DFT results

| Crystal | Space group | Theory | Computed Eg^dir [eV] |
|---|---|---|---|
| Ag2AsCs | I41/amd | DFT-HSE06 | 1.27 |
| Cl6In2Zr | Fm-3m | DFT-HSE06 | 3.91 |